Computed values

r²SCAN run on Zr5Pb3Se (space group P63/mcm) finished: pressure derivative of the highest mode frequency = 3.8 cm-1/GPa, mode Grüneisen parameter γ(ω_max) = 1.54, minimum of −∂ln ω_i/∂ln V over modes with ω_i ≥ 50 cm-1 = 1.3, B = 109 GPa
r²SCAN run on Y2Ni3PdSi4 (space group #115) finished: shortest Ni–Si bond length = 2.30 Å, shortest Pd–Si bond length = 2.40 Å, shortest Y–Si bond length = 3.03 Å
r²SCAN run on Y2Ir4GaSn3 (space group #115) finished: lateral contraction ratio ν = 0.44, ρ = 11.2 g/cm^3, bulk modulus −V(∂P/∂V) = 145 GPa
r²SCAN+U shifted to the HSE06 gap run on Mn2VF8 (space group I-42m) finished: calculated absorption edge offset above E_g = 0.26 eV, E_onset (direct absorption, α = 10/μm) = 2.05 eV, linear absorption coefficient (direct transitions, 589 nm) = 35 per μm, ideal solar cell efficiency for a 0.5 μm thick absorber with direct absorption only = 18.4 %